Crystal	Symmetry	System	Theory	Result
cubic MgRu2Ta	Fm-3m	-	SG4	lowest optical phonon frequency at Γ (imaginary shown as negative) 155.3 cm⁻¹
trigonal Al2C3Ta	P-3m1	-	r2SCAN	lowest optical phonon frequency at Γ (imaginary shown as negative) 26.71 cm⁻¹
Cu2Sb-type MnAlGe	P4/nmm	-1% uniaxial strain along [001]	SevenNet-0 (machine-learned potential)	lowest optical phonon frequency at Γ (imaginary shown as negative) 87.45 cm⁻¹
AgIn4AlTe8	P-42m	-	PET-OMAD-S (machine-learned potential)	lowest optical phonon frequency at Γ (imaginary shown as negative) 31.18 cm⁻¹; isotropic average of the lattice thermal conductivity tensor at 300 K 1.299 W/m-K; 300 K lattice thermal conductivity (LTC) transverse to the c axis 1.536 W/m-K; c-axis lattice thermal conductivity at 300 K 0.823 W/m-K; κl,avg (300 K, no isotope scattering) 1.307 W/m-K
rhombohedral ordered Mg0.4Hg0.4Zn0.2S	R3m	-0.75% isotropic strain within the (11-20) plane	HSE06	lowest optical phonon frequency at Γ (imaginary shown as negative) 23.61 cm⁻¹
trigonal Al3Ca3NbO14Si2	P321	-	MACE-MPA-0 (machine-learned potential)	lowest optical phonon frequency at Γ (imaginary shown as negative) 67.50 cm⁻¹
Li2GeSe2Te	Imm2	-	PET-OMAD-S (machine-learned potential)	lowest optical phonon frequency at Γ (imaginary shown as negative) 52.52 cm⁻¹
Ru2Al3	I4/mmm	-4.5% biaxial strain in the (110) plane, other dimensions held	PET-MAD-S 1.6 (machine-learned potential)	lowest optical phonon frequency at Γ (imaginary shown as negative) 156.5 cm⁻¹